SrNbO3 (Pnma), at 600 K / r²SCAN (remark: metallic, and in good metals electrons carry most of the heat; by r2SCAN, their part is 67 W/(m K) at 300 K; the lattice part leaves out scattering by electrons, so may be too high) / lattice thermal conductivity along the a axis within a single 100 nm grain: 2.4 W m-1 K-1 / b-axis κ<sub>ph</sub> within one 100 nm crystallite: 2.4 W m-1 K-1 / c-axis κ<sub>ph</sub> within one 100 nm crystallite: 2.4 W m-1 K-1
antifluorite K<sub>2</sub>Po / r²SCAN+rVV10 / convex hull distance ΔE<sub>hull</sub>: 5 meV atom⁻¹ / atomisation energy per atom: 2.49 eV atom⁻¹ / crystal density: 3.34 g/cc / energy of formation including the spin-orbit interaction: -0.997 eV atom⁻¹
HfSTe (P3m1) / optB86b-vdW (remark: doubtful: it includes the strain energy of another functional's geometry) / formation energy per atom: -1.3 eV atom⁻¹
PtRb$_2$Cl$_6$ (No. 225), point defect F$_{\mathrm{Cl}}$, in the growth environment that most promotes this defect / r²SCAN+rVV10 with HSE06 band edges / formation energy with the Fermi level at midgap: 0.20 eV
BaMg6Ag4 (P-6m2) / r²SCAN / shear modulus G: 12.1 GPa / Young's modulus: 33.3 GPa / Poisson's ratio: 0.38 / crystal density: 4.73 g/cc / bulk modulus B: 47.3 GPa / A<sub>U</sub>: 0.46
C<sub>14</sub>H<sub>12</sub>Ag<sub>2</sub>N<sub>2</sub>O<sub>4</sub> (C2/c) / r²SCAN+rVV10 / average Ag Bader charge: 0.62 e / average C Bader charge: 0.39 e / average O Bader charge: -1.23 e / average N Bader charge: -1.30 e / average H Bader charge: 0.07 e
Cu2CdSnSe3Te (Ama2) / PET-OMAD-S (machine-learned potential) / volume per atom: 25 Å3/atom
Ca<sub>3</sub>PtAg<sub>2</sub> (Cmmm) / r²SCAN / compression modulus: 49 GPa
Ta<sub>2</sub>V<sub>4</sub>Ga<sub>3</sub>C<sub>3</sub> (C2/c) / r²SCAN / formation energy per atom: -0.6 eV atom⁻¹
Cm4Rh3Cu (Pmm2) / r²SCAN (remark: One compound that might be among its lowest competing phases, Cm31Rh20 (structure by analogy, space group I4/mcm, with 102 atoms in its primitive cell), went uncalculated, so the energy above the hull may be too low) / convex hull distance ΔE<sub>hull</sub>: 9 meV atom⁻¹
Zr<sub>6</sub>WTe<sub>2</sub> (P-62m) / r²SCAN / net spin moment: 0.1 μ_B/atom
CrOBr<sub>2</sub> (Immm) / r²SCAN+U+rVV10 / local magnetic moment on Cr: 1.87 μ_B / local magnetic moment on O: -0.30 μ_B / local magnetic moment on Br: -0.05 μ_B
ferroelectric orthorhombic HfO<sub>2</sub> (100) deposited on cubic HfN (100) / r²SCAN+rVV10 (remark: an idealized interface; this method failed its lab check) / inverse interface capacitance 1/C<sub>i</sub> (ions relaxed): -0.1 m²/F / excess equivalent oxide thickness Δt<sub>eq</sub> with ions relaxed in the field: 0.0 Å
Hf<sub>2</sub>Pt<sub>3</sub> (Cmcm) / r²SCAN+rVV10, for the best-conducting or the mean polarisation (remark: above a zero of ε1 at 1.78 eV that is too damped to count) / lowest plasmon energy ħω_p (highest-conductivity or averaged polarization): 12.72 eV
GaLiNa$_2$P$_2$ (Cmce) / r²SCAN with spin–orbit coupling / spin-splitting energy ΔE (VB): 0.00 meV / coefficient α of the SOC-induced valence-band spin splitting: 0.00 eV Å / spin-orbit-induced spin splitting in the conduction band: 0.00 meV / conduction band spin splitting parameter α<sub>c</sub>: 0.00 eV Å
LaRh<sub>2</sub>P<sub>2</sub> (I4/mmm) / r²SCAN / lowest ω<sub>opt</sub>(Γ) (< 0 if imaginary): 78.41 cm^-1
F-43m BeSe(110) on F-43m ZnS(110) / r²SCAN+rVV10 / interface separation energy: 1.44 J/m^2 / minimum interfacial distance: 2.09 Å / interfacial dipole: 0.182 eV
Ti2RhSi2 (P4/mbm), neutral Rh vacancy, 30-atom cell / r²SCAN / mean outward displacement of first-shell atoms from the defect site: -0.099 Å / max. displacement of host atoms: 0.101 Å
C<sub>22</sub>H<sub>28</sub>N<sub>2</sub>O<sub>2</sub>S<sub>2</sub> (C2) / r²SCAN+rVV10 / average Bader volume of C: 9.6 Å³ / average Bader volume of H: 6.6 Å³ / average Bader volume of O: 14.9 Å³ / average Bader volume of N: 10.8 Å³ / average Bader volume of S: 26.5 Å³
TaCo4B2 (Cmmm) / r²SCAN / Curie temp.: 836 K / T<sub>ord</sub> (mean field): 1340 K / T<sub>CW</sub>: 1340 K / magnon band width: 1100 meV
ScRhZn<sub>4</sub> (F-43m) / r²SCAN / hydrostatic pressure coefficient of the energy gap: 12.5 meV/GPa / calculated volumetric deformation potential of the energy gap: -1.66 eV / calculated a<sub>V</sub> (lowest direct gap): -0.80 eV / bulk modulus B: 133 GPa
ScMgZn<sub>6</sub> (Amm2) / r²SCAN / Sc 3d electron count per atom (filled states): 2.5 / occupied Sc 3d band centre relative to E<sub>F</sub>: -1.70 eV / Zn 3d electron count per atom (filled states): 10 / occupied Zn 3d band centre relative to E<sub>F</sub>: -7.65 eV
RbLiPbSe2 (C2/m) / r²SCAN+rVV10 / formation energy per atom: -1.1 eV atom⁻¹
GeTa<sub>2</sub>O<sub>6</sub> (Cc), Ti incorporated on the Ta sublattice (TiTa), on the 4a site, fractional coordinates 0.16, 0.25, 0.37 / r²SCAN with HSE06 band edges / E(-/0) - E<sub>VBM</sub>: 0.94 eV / E<sub>CBM</sub> - E(-/0): 2.36 eV / E(2-/-) - E<sub>VBM</sub>: 2.78 eV / E<sub>CBM</sub> - E(2-/-): 0.52 eV